Simulation summary

Within r2SCAN with HSE06 band edges, Se on Cl's site in NdOCl (P4/nmm) (in the growth that favours it most) is found to have a formation energy at the VBM for charge state +3 of -3.40 eV, a formation energy at the VBM for charge state +2 of -1.61 eV, a formation energy at the VBM for charge state 0 of 1.40 eV and a formation energy at the VBM for charge state -1 of 3.41 eV.
Na$_2$MgZnAs$_2$ (P$\bar{4}$m2, No. 115) was studied in HSE06 hybrid DFT, where its lowest optical phonon frequency at Γ (imaginary shown as negative) equals 78.97 cm^-1.